r2SCAN meta-GGA predicts that LaAgAl5 [No. 123] has a reflectance at a wavelength of 450 nm of 63 %, a reflectance at a wavelength of 550 nm of 65 %, a reflectance at a wavelength of 633 nm of 60 % and a reflectance at a wavelength of 650 nm of 60 %.

r²SCAN with HSE06 band edges predicts that a Mg_{Sc} center in CuScHfSe4 [No. 74] has a (0/-) defect level above the top of the valence band of 0.01 eV and a (0/-) defect level below the bottom of the conduction band of 0.58 eV.

r²SCAN+U gives CaLaFeWO6 [No. 1] an E above hull of 51 meV per atom and a density of 6.84 g/cm³.

r2SCAN meta-GGA predicts that Mg4HfNb3N8 [No. 166] has a λ_dip (reflectance) of 660 nm and a reflectivity at the dip wavelength of 7 %.

r²SCAN+rVV10 gives Ce3GaBr3 [No. 221] a g(EF) of 0.54 per eV per atom.

r2SCAN meta-GGA gives RhIn on Ge(110) an interfacial energy γ of 0.49 J/m².

RPA@PBEsol predicts that Fe2AlGe [No. 225] (remark: doubtful: it includes the strain energy of another functional's geometry) has an E_f of -0.1 eV per atom.

r2SCAN meta-GGA gives Zr3NbC2N2 [No. 166] a ρλ product along the least favorable axis of 11.7 ×10⁻¹⁶ Ω m².

r2SCAN meta-GGA gives Pd2GeSb [Pmc21] a ρλ product along the least favorable axis of 16.4 ×10⁻¹⁶ Ω m².

r2SCAN meta-GGA predicts that Y2Au5F21 [No. 13] (remark: has imaginary modes; without LO-TO splitting) has an ω_max(Γ) of 661 cm-1.

r²SCAN+rVV10 gives PtAl(110) [P2_13] grown on SrZrO3(001) [Pnma] (remark: this method failed a lab check: work of separation) a work of separation of 1.97 J/m².

r2SCAN meta-GGA predicts that Sc12HfAl3 [P4/mmm] has a number of electrons outside the atoms per formula unit of 0.57.

r²SCAN+rVV10 predicts that an isolated sheet of MnSeF [No. 156] (layer count 3) has a cleavage energy of 0.3 J/m².

HSE03 gives CoCuAl [No. 11] a density of electronic states g(E) within roughly 0.2 eV on either side of the Fermi level of 0.250 states/eV per atom, a spin polarization P close to the Fermi level of -28.56 % and a largest local magnetic moment (spin contribution) of 1.905 μB.

r2SCAN meta-GGA gives VMoRh2 [No. 123] a V 3d projected DOS at the Fermi level (states/eV per V atom) of 1.17, a Mo 4d projected DOS at the Fermi level (states/eV per Mo atom) of 0.96 and a Rh 4d projected DOS at the Fermi level (states/eV per Rh atom) of 0.42.

HSE06+SOC predicts that electrons in Li4GeO4 [Cmcm] has a Seebeck coefficient S at T = 600 K and doping concentration 1e+18 cm⁻³ of -512 μV/K, a Seebeck coefficient S at T = 600 K and doping concentration 1e+19 cm⁻³ of -316 μV/K and a Seebeck coefficient S at T = 600 K and doping concentration 1e+20 cm⁻³ of -138 μV/K.

r²SCAN+rVV10 predicts that C20H26CoF8N4O10 [No. 2] has an energy separation between the spin-up and spin-down valence band maxima of 0.66 eV and an onset of opposite-spin states above the bottom of the conduction band of 0.92 eV.

r2SCAN meta-GGA gives RhIr2Pd [No. 166] a computed Eg (with SOC) of 0.00 eV.

r2SCAN meta-GGA predicts that Ca2AgGe2Si [Fmmm] (remark: metallic, and in good metals electrons carry most of the heat) has a K/μ of 1.49, a longitudinal sound velocity vL of 5.11 km/s, a transverse wave speed cT of 3.04 km/s, an average sound velocity of 3.37 km/s, a Debye temperature (ΘD) of 356 K and a minimum phonon thermal conductivity of 0.79 W/(m·K).

HSE06 hybrid DFT gives Ba3Zn5Sc2O11 [No. 216] a computed bandgap of 4.2 eV.

r²SCAN+rVV10 predicts that Y3GaS [No. 11] has an Y 4d projected DOS at the Fermi level (states/eV per Y atom) of 0.63, a Ga 4s projected DOS at the Fermi level (states/eV per Ga atom) of 0.008, a Ga 4p projected DOS at the Fermi level (states/eV per Ga atom) of 0.28 and a S 3p projected DOS at the Fermi level (states/eV per S atom) of 0.036.

HSE06 hybrid DFT gives a Tm_{Cd} center in KCdSb [No. 129] (remark: further charges may be stable; 4f levels left out) a (+/0) defect level above the top of the valence band of 0.36 eV and a (+/0) defect level below the bottom of the conduction band of 0.01 eV.

r2SCAN meta-GGA gives MnAlCr4S8 [No. 216] an optical dielectric constant (real part, 633 nm) of 9.0 and an imaginary part of the dielectric function at 633 nm of 2.5.

r²SCAN+rVV10 gives PuIClF [No. 160] a minimum Pu–F interatomic distance of 2.39 angstrom, a minimum Pu–Cl interatomic distance of 2.92 angstrom and a minimum I–F interatomic distance of 3.27 angstrom.

r²SCAN+U predicts that Bi2NiAlO6 [No. 146] has a second-order elastic constant C11 of 264 GPa, a second-order elastic constant C12 of 127 GPa, a second-order elastic constant C13 of 67.6 GPa, a second-order elastic constant C33 of 174 GPa, a second-order elastic constant C44 of 67.2 GPa and a second-order elastic constant C14 of 5.9 GPa.

r2SCAN meta-GGA predicts that Ca2Ni3Cu4 [No. 69] has a 3d orbital population per Ni atom (occupied states) of 9.0, a Ni 3d-band center vs. EF (occupied states) of -1.59 eV, a 3d orbital population per Cu atom (occupied states) of 9.8 and a Cu 3d-band center vs. EF (occupied states) of -2.98 eV.

DFT-LDA gives MoReS3Se [No. 156] (P = 6 GPa) a density of electronic states g(E) within roughly 0.2 eV on either side of the Fermi level of 0.558 states/eV per atom and a largest local magnetic moment (spin contribution) of 0.000 μB.

r²SCAN+SOC gives hole carriers in TaO(AsO4) [No. 85] a Seebeck coefficient S at T = 600 K and doping concentration 1e+18 cm⁻³ of 850 μV/K, a Seebeck coefficient S at T = 600 K and doping concentration 1e+19 cm⁻³ of 652 μV/K, a Seebeck coefficient S at T = 600 K and doping concentration 1e+20 cm⁻³ of 454 μV/K and a Seebeck coefficient S at T = 600 K and doping concentration 1e+21 cm⁻³ of 256 μV/K.

r2SCAN meta-GGA predicts that Sr3YTi2O9 [P-3m1] has a V/N of 13 Å^3/atom.

SevenNet-0 (machine-learned potential) gives In2B2O4SeS [No. 8] a V/N of 18 Å^3/atom.

DFT (PBEsol) gives Sr4Te3 [R-3m] (+2% uniaxial strain along [11-20], other dimensions held) a computed bandgap of 0.0 eV.

r²SCAN+rVV10 gives Ba3B2S6 [C2/c] (at 300 K) a frequency ω at which the normalized cumulative κL reaches 50% of 40 cm-1 and a frequency ω at which the normalized cumulative κL reaches 90% of 91 cm-1.